Within an estimate of Ce³⁺'s light (r2SCAN+U ΔSCF and a learned potential's force constants), Cs4BaCaH8 (space group Cmmm) is found to have an estimated Stokes shift of Ce³⁺ of 0.35 eV and an estimated width of each of Ce³⁺'s two emission bands at 300 K of 335 meV. monoclinic La3Si2O7Cl3 (space group P21) was studied in an estimate of Ce³⁺'s light (r2SCAN+U ΔSCF and a learned potential's force constants), where its estimated Stokes shift of Ce³⁺ equals 0.51 eV and its estimated width of each of Ce³⁺'s two emission bands at 300 K equals 282 meV.